DFT results

When Ba2Al2Sb3 (C2/m, No. 12) is calculated with r²SCAN+rVV10, the Ba 5d projected DOS at the Fermi level (states/eV per Ba atom) is 0.18, the Al 3p projected DOS at the Fermi level (states/eV per Al atom) is 0.12, the Sb 5s projected DOS at the Fermi level (states/eV per Sb atom) is 0.021 and the Sb 5p projected DOS at the Fermi level (states/eV per Sb atom) is 0.15.

When YbCoC2 (Amm2, No. 38) is calculated with r2SCAN, the Yb 5d projected DOS at the Fermi level (states/eV per Yb atom) is 0.12, the Yb 4f projected DOS at the Fermi level (states/eV per Yb atom) is 0.88, the Co 3d projected DOS at the Fermi level (states/eV per Co atom) is 0.54 and the C 2p projected DOS at the Fermi level (states/eV per C atom) is 0.092.

When Ag3HfS4 (P-43m) is calculated with r²SCAN+rVV10, the Ag 4d projected DOS at the Fermi level (states/eV per Ag atom) is 0.51, the Hf 5d projected DOS at the Fermi level (states/eV per Hf atom) is 0.086 and the S 3p projected DOS at the Fermi level (states/eV per S atom) is 0.96.

When Sr3Ag4Ge4 (Immm, No. 71) is calculated with r2SCAN, the Sr 4d projected DOS at the Fermi level (states/eV per Sr atom) is 0.34, the Ag 4d projected DOS at the Fermi level (states/eV per Ag atom) is 0.091, the Ge 4s projected DOS at the Fermi level (states/eV per Ge atom) is 0.027 and the Ge 4p projected DOS at the Fermi level (states/eV per Ge atom) is 0.61.

We ran r2SCAN on Sr2MgCu4Si3 (P-4m2, No. 115) and found that its Sr 4d projected DOS at the Fermi level (states/eV per Sr atom) is 0.46, its Cu 3d projected DOS at the Fermi level (states/eV per Cu atom) is 0.11 and its Si 3p projected DOS at the Fermi level (states/eV per Si atom) is 0.48.

We ran r2SCAN on Na2ScPaS4 (P2/m, No. 10) and found that its Sc 3d projected DOS at the Fermi level (states/eV per Sc atom) is 0.92, its Pa 6d projected DOS at the Fermi level (states/eV per Pa atom) is 0.38, its Pa 5f projected DOS at the Fermi level (states/eV per Pa atom) is 1.59 and its S 3p projected DOS at the Fermi level (states/eV per S atom) is 0.043.

We ran r2SCAN on Y4Ag3 (I4/mmm, No. 139) and found that its Y 4d projected DOS at the Fermi level (states/eV per Y atom) is 0.81 and its Ag 4d projected DOS at the Fermi level (states/eV per Ag atom) is 0.036.

We ran r2SCAN on Rh2CrAl (Fm-3m, No. 225) and found that its Rh 4d projected DOS at the Fermi level (states/eV per Rh atom) is 1.12, its Cr 3d projected DOS at the Fermi level (states/eV per Cr atom) is 1.69 and its Al 3p projected DOS at the Fermi level (states/eV per Al atom) is 0.13.

When LuPtSn (P-62m, No. 189) is calculated with r2SCAN, the Lu 5d projected DOS at the Fermi level (states/eV per Lu atom) is 0.33, the Lu 4f projected DOS at the Fermi level (states/eV per Lu atom) is 0.001, the Pt 5d projected DOS at the Fermi level (states/eV per Pt atom) is 0.15, the Sn 5s projected DOS at the Fermi level (states/eV per Sn atom) is 0.027 and the Sn 5p projected DOS at the Fermi level (states/eV per Sn atom) is 0.19.

When SrMnRhGe2 (I-4m2, No. 119) is calculated with r2SCAN, the Sr 4d projected DOS at the Fermi level (states/eV per Sr atom) is 0.26, the Mn 3d projected DOS at the Fermi level (states/eV per Mn atom) is 0.48, the Rh 4d projected DOS at the Fermi level (states/eV per Rh atom) is 0.55, the Ge 4s projected DOS at the Fermi level (states/eV per Ge atom) is 0.027 and the Ge 4p projected DOS at the Fermi level (states/eV per Ge atom) is 0.29.

We ran r²SCAN+U on Ca2Ni2O5 (Pbam, No. 55) and found that its Ca 3d projected DOS at the Fermi level (states/eV per Ca atom) is 0.017, its Ni 3d projected DOS at the Fermi level (states/eV per Ni atom) is 0.18 and its O 2p projected DOS at the Fermi level (states/eV per O atom) is 0.36.

We ran r2SCAN on SrYGa3 (Cmcm, No. 63) and found that its Sr 4d projected DOS at the Fermi level (states/eV per Sr atom) is 0.40, its Y 4d projected DOS at the Fermi level (states/eV per Y atom) is 0.75, its Ga 4s projected DOS at the Fermi level (states/eV per Ga atom) is 0.011 and its Ga 4p projected DOS at the Fermi level (states/eV per Ga atom) is 0.27.

When Zr2Cu2P3 (C2/m, No. 12) is calculated with r2SCAN, the Zr 4d projected DOS at the Fermi level (states/eV per Zr atom) is 0.75, the Cu 3d projected DOS at the Fermi level (states/eV per Cu atom) is 0.11 and the P 3p projected DOS at the Fermi level (states/eV per P atom) is 0.15.

When YMnPdSi2 (I-4m2, No. 119) is calculated with r2SCAN, the Y 4d projected DOS at the Fermi level (states/eV per Y atom) is 0.33, the Mn 3d projected DOS at the Fermi level (states/eV per Mn atom) is 0.47, the Pd 4d projected DOS at the Fermi level (states/eV per Pd atom) is 0.19 and the Si 3p projected DOS at the Fermi level (states/eV per Si atom) is 0.21.

We ran r²SCAN+U on La2CoRhO6 (C2/m, No. 12) and found that its La 5d projected DOS at the Fermi level (states/eV per La atom) is 0.012, its La 4f projected DOS at the Fermi level (states/eV per La atom) is 0.004, its Co 3d projected DOS at the Fermi level (states/eV per Co atom) is 0.073, its Rh 4d projected DOS at the Fermi level (states/eV per Rh atom) is 0.36 and its O 2p projected DOS at the Fermi level (states/eV per O atom) is 0.044.

We ran r2SCAN on V3Rh2Pd3 (Immm) and found that its V 3d projected DOS at the Fermi level (states/eV per V atom) is 1.15, its Rh 4d projected DOS at the Fermi level (states/eV per Rh atom) is 0.51 and its Pd 4d projected DOS at the Fermi level (states/eV per Pd atom) is 0.29.

When La2Zn (C2/m) is calculated with r2SCAN, the La 5d projected DOS at the Fermi level (states/eV per La atom) is 1.02, the La 4f projected DOS at the Fermi level (states/eV per La atom) is 0.11 and the Zn 3d projected DOS at the Fermi level (states/eV per Zn atom) is 0.012.

When Ba2AuGa7 (P4mm, No. 99) is calculated with r2SCAN, the Ba 5d projected DOS at the Fermi level (states/eV per Ba atom) is 0.30, the Au 5d projected DOS at the Fermi level (states/eV per Au atom) is 0.080, the Ga 4s projected DOS at the Fermi level (states/eV per Ga atom) is 0.039 and the Ga 4p projected DOS at the Fermi level (states/eV per Ga atom) is 0.25.

We ran r2SCAN on V4W2Al3C3 (C2/c, No. 15) and found that its V 3d projected DOS at the Fermi level (states/eV per V atom) is 0.88, its W 5d projected DOS at the Fermi level (states/eV per W atom) is 0.54, its Al 3p projected DOS at the Fermi level (states/eV per Al atom) is 0.082 and its C 2p projected DOS at the Fermi level (states/eV per C atom) is 0.046.